DFT results

We ran r2SCAN + spin-orbit coupling on Co2CrGa [Fm-3m] and found that its mL(Co) with spins along the a direction is 0.014 μB.
When orthorhombic La2CoAg [Amm2, No. 38] is calculated with r2SCAN + spin-orbit coupling, the Co orbital moment for magnetization along the c axis is 0.077 μB and the Co orbital moment for magnetization along the b axis is 0.072 μB.
We ran r2SCAN + spin-orbit coupling on tetragonal Ti2Ni9Pd [P4/mmm, No. 123] and found that its Ti orbital moment for magnetization along the c axis is -0.001 μB, its Pd orbital moment for magnetization along the c axis is 0.035 μB, its mL(Ti) with spins along the a direction is -0.002 μB and its mL(Pd) with spins along the a direction is 0.025 μB.
When tetragonal CoNiPd2 [P4/mmm, No. 123] is calculated with r2SCAN + spin-orbit coupling, the Co orbital moment for magnetization along the c axis is 0.109 μB, the Ni orbital moment for magnetization along the c axis is 0.075 μB, the mL(Co) with spins along the a direction is 0.085 μB and the mL(Ni) with spins along the a direction is 0.079 μB.
We ran r2SCAN + spin-orbit coupling on cubic Fe7Ir [Im-3m, No. 229] and found that its mL(Ir) with spins along the a direction is 0.035 μB.
When tetragonal Ti3CrCo2 [P4/mmm, No. 123] is calculated with r2SCAN + spin-orbit coupling, the Co orbital moment for magnetization along the c axis is 0.036 μB and the mL(Co) with spins along the a direction is 0.036 μB.
When tetragonal CoZn3 [I4/mmm, No. 139] is calculated with r2SCAN + spin-orbit coupling, the Co orbital moment for magnetization along the c axis is 0.058 μB and the mL(Co) with spins along the a direction is 0.054 μB.
We ran r2SCAN + spin-orbit coupling on LiMgPdSn-type MnFeCoSi and found that its mL(Mn) with spins along the a direction is 0.020 μB, its mL(Fe) with spins along the a direction is 0.032 μB and its mL(Co) with spins along the a direction is 0.056 μB.